Computed values

We ran rVV10 on C15 ZrCr2 and found that its shear modulus (isotropic average) is 57.3 GPa, its isotropic Young's modulus is 156 GPa, its Poisson's ratio (polycrystalline average) is 0.357, its C11 is 252 GPa, its C12 is 146 GPa and its C13 is 146 GPa.